Simulation summary

1. Zr3AlC2 MAX phase (space group P63/mmc): DFT (PBEsol) conventional cell volume (Z = 2) 187.6 Å³
2. tetragonal BaAg2SiSe4 (space group I-42m, #121): HSE06 hybrid DFT conventional cell volume 424.2 Å³, number of formula units Z 2, volume per atom 26.51 Å³